DFT results

r2SCAN run on ordered CaS0.5Se0.5 in R-3m, uniaxial [0001] strain of +0.75% finished: volume = 24.8 Å³ per atom
r2SCAN run on Cu2ThGe2 in I4/mmm finished: density = 9.55 g/cm³